DFT results

When Ba2ScGaS5 (Cmc2_1, #36) is calculated with r2SCAN+rVV10, the quadrupole coupling size (Ga) is 19.8 MHz and the highest NQR line (Ga) is 10.4 MHz.